{"formula": "SrPt2InSb", "sg": "P2_1/m", "case": "(1 0 0) surface plane, 9.4 Å thick", "xc": "PBEsol", "electron work function [eV]": 3.91}
{"formula": "Ba8RhP3Cl4", "sg": "R-3m", "xc": "r2SCAN+rVV10", "energy above the convex hull [meV/atom]": 0.0, "atomisation energy per atom [eV per atom]": 4.29, "crystal density [g/cm3]": 4.36}
{"formula": "amorphous As30Sb15Ga5Se50", "xc": "r2SCAN+rVV10", "remark": "a learned potential made the glass; this method failed its lab check; its conductivities tend to be low", "Allen-Feldman thermal conductivity at 300 K [W m⁻¹ K⁻¹]": 0.152, "heat diffusivity at 300 K [mm²/s]": 0.111}
{"formula": "Ga8BiAs7", "sg": "F-43m", "case": "(1 1 0) surface plane, Ga4BiAs3-terminated, with Ga beneath, from the bulk band edges", "xc": "HSE06", "surface EA [eV]": 4.30}
{"formula": "ordered Mg0.5Zn0.5O", "sg": "P-3m1", "case": "[0001] axis strained uniaxially by +1%", "xc": "r²SCAN", "mean atomic volume [Å3/atom]": 9.6}
{"formula": "C16H28N2O2Zn", "sg": "C2", "xc": "HSE06+D3", "calculated band gap [eV]": 3.96}
{"formula": "ZnSnP2", "sg": "Pna21", "lab value": "ZnSnP2 (I-42d): formation enthalpy = -86.6 kJ/mol, or -0.224 eV/atom", "xc": "HSE06", "E_form [eV per atom]": -0.26}
{"formula": "ordered Mg0.25Cd0.5Hg0.25S", "sg": "I-42m", "case": "[100] axis strained uniaxially by +0.8%", "xc": "vdW-DF3-opt2", "hole effective mass mh* harmonically averaged over directions [mₑ]": 0.363, "E(ε) − E(0) [meV/atom]": 0.125, "σ_uniaxial (tensile > 0) [GPa]": 0.207}